According to r²SCAN+U, SrLaMnNbO<sub>6</sub> (No. 7) has an incompressibility of 147 GPa.

According to r²SCAN+rVV10, NaPbLaBr<sub>6</sub> (No. 163) has a distance to the convex hull of 68 meV per atom, an E<sub>coh</sub> per atom of 3.64 eV per atom, a calculated density of 4.55 g/cm³ and a spin-orbit-corrected formation energy per atom of -1.672 eV per atom.

According to r²SCAN+rVV10 with HSE06 band edges, fluorine at the tellurium position in HgGa<sub>4</sub>Sb<sub>4</sub>Te (No. 160) (under the most favorable growth conditions for the defect) has a formation energy at the VBM for charge state +1 of 0.86 eV and a formation energy at the VBM for charge state -1 of 1.19 eV.

At the r²SCAN level, YSc<sub>3</sub>Se<sub>2</sub> (No. 12) shows a heat of formation of -1.2 eV per atom.

According to r²SCAN+rVV10, Pb<sub>2</sub>CdI<sub>6</sub> (No. 162) has an electron eff. mass (ab plane) of 0.58 m_e and an effective mass of electrons along the crystallographic c axis of 0.86 m_e.

At the r²SCAN level, Sr<sub>3</sub>V<sub>2</sub>O<sub>8</sub> (No. 166) (under biaxial strain of +2% in the (10-10) plane, other dimensions fixed) shows a theoretical band gap E<sub>g</sub> of 4.0 eV. In experiments on unstrained Sr3V2O8 (rhombohedral, R-3m), the optical gap is 3.85 eV (fundamental absorption boundary, optical absorption).

According to r²SCAN, Mn<sub>4</sub>GaGe<sub>3</sub> (No. 146) has a Drude plasma energy ħΩ_p of 2.03 eV, a v<sub>F</sub>,rms of 2.04 ×10⁵ m/s, a figure of merit ρ<sub>0λ</sub> of 26.1 ×10⁻¹⁶ Ω m², a lowest plasma frequency ω<sub>p</sub> of 1.95 eV, a ħω_p (max) of 2.07 eV and a best-axis ρλ of 25.6 ×10⁻¹⁶ Ω m².

At the r²SCAN+rVV10 level, Li<sub>2</sub>SrPuCl<sub>8</sub> (No. 10) shows a V/N of 26 Å^3/atom.

According to r²SCAN, the (111) OsIr<sub>3</sub> surface (No. 221) has a vacuum work function of 5.4 eV.

According to GGA-PBEsol, the (11-20) Ta<sub>4</sub>AuSiC<sub>2</sub> surface (No. 187) (7.9 Å slab) has a vacuum work function of 4.2 eV.

At the r²SCAN with spin–orbit coupling level, hole transport in NaTbSe<sub>2</sub> (No. 166) shows a Seebeck coefficient S at T = 600 K and doping concentration 1e+18 cm⁻³ of 607 μV/K, a Seebeck coefficient S at T = 600 K and doping concentration 1e+19 cm⁻³ of 411 μV/K, a Seebeck coefficient S at T = 600 K and doping concentration 1e+20 cm⁻³ of 231 μV/K and a Seebeck coefficient S at T = 600 K and doping concentration 1e+21 cm⁻³ of 89 μV/K.

At the r²SCAN level, VNi<sub>2</sub>Pd (No. 139) shows a V<sub>zz</sub> at the V nucleus of 0.67 ×10²¹ V/m², a V quadrupolar asymmetry parameter η<sub>Q</sub> of 0.48, a magnitude of e²qQ/h at the V site of 0.847 MHz, a V NQR frequency ν<sub>NQR</sub> (highest line) of 0.177 MHz, a V<sub>zz</sub> at the Ni nucleus of -0.19 ×10²¹ V/m² and a Ni quadrupolar asymmetry parameter η<sub>Q</sub> of 0.92.

At the r²SCAN level, Hf4ZrN5 (R3m) shows a heat of formation of -1.9 eV per atom.

At the r²SCAN with HSE06 band edges level, P vacancy in CdGa4P4S (R3m) (site 3a at 0 0 0.05) (remark: further charges may be stable) shows a zero-phonon line for electron capture in charge state +1 of 1.20 eV, a lattice relaxation energy for electron capture by the +1 charge state of 0.39 eV, an average phonon energy ⟨ħω⟩ for electron trapping at a defect of charge +1 of 20 meV, a Huang–Rhys factor (lower bound) for electron capture in the +1 charge state of 19.9, a classical nonradiative multiphonon (NMP) barrier for electron capture in charge state +1 of 0.41 eV and a PL peak position for radiative electron capture by the +1 charge state of 0.80 eV.

At the r²SCAN level, TmP<sub>5</sub> (No. 11) shows a root-mean-square displacement of Tm along one axis at 0 K of 0.033 Å and a root-mean-square displacement of P along one axis at 0 K of 0.048 Å.

At the r²SCAN+rVV10 level, CuPt2Te4 (Cmmm) shows a density of states at the Fermi level of 0.28 per eV per atom.

According to r²SCAN, Mg17RhZn11 (Cm) has a number of 4d electrons per rhodium atom in filled states of 9.0, an occupied Rh 4d band centre relative to E<sub>F</sub> of -2.32 eV, a number of 3d electrons per zinc atom in filled states of 10 and an occupied Zn 3d band centre relative to E<sub>F</sub> of -7.64 eV.

According to HSE, TiRuAl<sub>2</sub> (No. 216) (at p = 4 GPa) has a theoretical minimum direct energy gap of 0.950 eV.

According to r²SCAN, Na<sub>2</sub>PdO<sub>2</sub> (No. 36) has a calculated density of 4.753 g/cm³, an average nearest-neighbor distance of 2.150 Å, a unit-cell parameter a of 3.024 Å, a lattice constant b of 10.23 Å, a c-axis lattice parameter of 8.329 Å and an average distance from the Na site to the atoms in its nearest-neighbour shell of 2.327 Å. Experimentally, Na2PdO2 (orthorhombic) has a density of 4.6 g/cm³ (X-ray density, X-ray diffraction).

At the r²SCAN with spin–orbit coupling level, electrons in CuIn4SbS8 (R3m) (remark: The undoped crystal's own electrons and holes change the coefficient by 10 μV/K or more up to 10¹⁹ per cm³ at 300 K, up to 10¹⁹ at 600 K and up to 10²⁰ at 900 K, and the second set's often at heavier doping and lower temperature too. Those values hang on the gap, and on giving electrons and holes the same relaxation time. r2SCAN usually makes a gap too narrow. HSE06 gives these bands a gap of 0.36 eV) shows a Seebeck coefficient S at T = 900 K and doping concentration 1e+18 cm⁻³ of -50 μV/K, a Seebeck coefficient S at T = 900 K and doping concentration 1e+19 cm⁻³ of -55 μV/K and a Seebeck coefficient S at T = 900 K and doping concentration 1e+20 cm⁻³ of -77 μV/K.

At the r²SCAN+rVV10 level, the (100) Ag<sub>2</sub>AlBO<sub>4</sub> surface (No. 82) (4.8 Å slab) shows a VBM depth below vacuum of 5.3 eV.

At the r²SCAN level, Ac5Pd2O12 (C2/m) shows a density of states at the Fermi energy including spin-orbit interaction of 0.47 per eV per atom.

According to r²SCAN, Na<sub>2</sub>W<sub>4</sub>O<sub>13</sub> (No. 2) has a theoretical lowest direct bandgap including spin-orbit interaction of 2.93 eV.

At the r²SCAN+rVV10 shifted to the HSE06 gap level, InTe (No. 160) shows a theoretical onset energy in excess of the band gap E<sub>g</sub> of 0.25 eV, an absorption threshold for vertical transitions at α = 10 μm⁻¹ of 2.63 eV, a direct absorption coefficient at 589 nm of 2.5 per μm and an ideal solar conversion efficiency of a 0.5 micron thick PV cell without phonon-assisted absorption of 24.0 %.